Calculated properties

Y4Zr3O12 (space group P-1) / Boltzmann equation in the hybrid HSE06 / coherence fraction κC/κL at 300 K (HSE06, BTE) 9.47 % / HSE06 Boltzmann-transport lattice thermal conductivity anisotropy (highest/lowest direction) at 300 K 1.34 / lowest principal lattice thermal conductivity (LTC) at 300 K from an HSE06 phonon BTE calculation 5.34 W m⁻¹ K⁻¹ / phonon ⟨Γ/ω⟩ at 300 K (HSE06, BTE) 2.16 % / Tr(κph)/3 at 300 K at the HSE06 level 6.2 W m⁻¹ K⁻¹